Simulation summary

Q: What does r2SCAN with spin–orbit coupling give for holes in LaSb5O12 (R-3m)?
A: The Seebeck coefficient at 300 K and a carrier concentration of 1e+18 cm⁻³ is 720 μV K⁻¹, the Seebeck coefficient at 300 K and a carrier concentration of 1e+19 cm⁻³ is 522 μV K⁻¹, the Seebeck coefficient at 300 K and a carrier concentration of 1e+20 cm⁻³ is 323 μV K⁻¹ and the Seebeck coefficient at 300 K and a carrier concentration of 1e+21 cm⁻³ is 124 μV K⁻¹.